DFT results

* orthorhombic N4V3Zr [Cmmm, no. 65]: DFT-PBE (remark: not the ground state; doubtful) total magnetic moment 1.26 μB/formula unit
* triclinic Au3Co4CuNi2Pt6 [P1, no. 1]: DFT-PBEsol (remark: another spin order may be lower) total magnetic moment 10.05 μB/formula unit
* trigonal Br2Ce2Ge [P-3m1, no. 164]: rev-vdW-DF2 (remark: another spin order may be lower) total magnetic moment 1.79 μB/formula unit
* Zr3Sn [I4/mmm]: DFT-r2SCAN total magnetic moment 0.00 μB/formula unit
* tetragonal Cu2F7Li9O2 [I4/mmm, no. 139]: r2SCAN+rVV10 total magnetic moment 0.00 μB/formula unit
* cubic BeNbRu2 [Fm-3m, no. 225]: DFT-r2SCAN total magnetic moment 0.00 μB/formula unit
* baddeleyite-type TiO2 [P21/c]: DFT-HSE06 total magnetic moment 0.00 μB/formula unit
* tetragonal Co2MnNi9 [P4/mmm, no. 123]: TM total magnetic moment 12.90 μB/formula unit
* orthorhombic Co6MoTa [Pmm2, no. 25]: DFT-r2SCAN total magnetic moment 0.00 μB/formula unit
* orthorhombic Au2CdGeS4 [Pna21, no. 33]: DFT-r2SCAN total magnetic moment 0.00 μB/formula unit
* α-LaS2 [P21/c, no. 14]: vdW-DF-cx total magnetic moment 0.00 μB/formula unit
* rhombohedral Ge2O12SSe3 [R-3, no. 148]: r2SCAN+rVV10 total magnetic moment 0.00 μB/formula unit
* CrVO4-type InO4P: DFT-HSE06 total magnetic moment 0.00 μB/formula unit
* monoclinic S2Sc5Se5 [C2/m, no. 12]: DFT-r2SCAN total magnetic moment 0.00 μB/formula unit
* TiMn2B [Cmcm]: DFT-PBEsol total magnetic moment 0.42 μB/formula unit
* orthorhombic Ag2Co5Ir [Amm2, no. 38]: HISS (remark: another spin order may be lower) total magnetic moment 10.76 μB/formula unit
* cubic perovskite FeO3Sr: DFT-PBE total magnetic moment 3.44 μB/formula unit
* hexagonal MoN5Sc3 [P63/mmc, no. 194]: DFT-r2SCAN total magnetic moment 0.00 μB/formula unit
* rhombohedral IrSc2Ti3 [R-3m, no. 166]: HISS (remark: another spin order may be lower) total magnetic moment 5.03 μB/formula unit
* FeNiAu2 [P4mm]: DFT (LDA) total magnetic moment 3.34 μB/formula unit
* monoclinic Ge2NiY2 [C2/m, no. 12]: DFT-PBEsol total magnetic moment 0.00 μB/formula unit
* SrTmCuTe3 [Cmcm]: DFT-PBE (remark: 4f moments left out) total magnetic moment 0.00 μB/formula unit
* orthorhombic Cl3Cu2I2Ti [Cmcm, no. 63]: r2SCAN+rVV10 total magnetic moment 0.00 μB/formula unit
* cubic GdMg5 [F-43m, no. 216]: DFT-r2SCAN total magnetic moment 0.00 μB/formula unit
* hexagonal GaTi6Zn [P-6m2, no. 187]: DFT-r2SCAN (remark: the magnetic order is undecided) total magnetic moment 0.83 μB/formula unit
* rhombohedral Au3K3Sb2 [R-3m, no. 166]: rev-vdW-DF2 total magnetic moment 0.00 μB/formula unit
* monoclinic AgNa4O6Te [C2/m, no. 12]: DFT-r2SCAN total magnetic moment 0.00 μB/formula unit
* trigonal Po2Ru [P31m, no. 157]: r2SCAN+rVV10 total magnetic moment 0.00 μB/formula unit
* monoclinic OSbTh [C2/m, no. 12]: DFT-r2SCAN total magnetic moment 0.00 μB/formula unit
* tetragonal FePt12Y3 [P4/mmm, no. 123]: DFT-r2SCAN total magnetic moment 0.00 μB/formula unit
* rhombohedral MnO9P3Rb [R3, no. 146]: r2SCAN+U total magnetic moment 0.00 μB/formula unit
* orthorhombic Cr2Ga2In2O9 [Pbam, no. 55]: PBE+U (remark: another spin order may be lower) total magnetic moment 5.97 μB/formula unit